Simulation summary

Task: estimate the PET-OMAD-S (machine-learned potential) result for SiC in I212121 (+1% biaxial strain in the (001) plane).
Answer: energy relative to the unstrained cell 2.076 meV/atom and mean in-plane stress, positive in tension 3.047 GPa

Q: What does r2SCAN shifted to the HSE06 gap give for double half-Heusler Ti2Ni2InSb?
A: The refractive index at 589 nm (across c) is 4.61 and the refractive index at 589 nm (along c) is 4.50.

Task: estimate the TM result for Sr3Sb2P in No. 189.
Answer: volume 33.5 Å³ per atom

Task: estimate the HSE06 result for mercury(II) orthoborate in No. 167.
Answer: electronic permittivity 3.73, refractive index 1.93, birefringence 0.287, reflectance below the gap 0.101 and electronic polarisability 16.6 Å³ per formula unit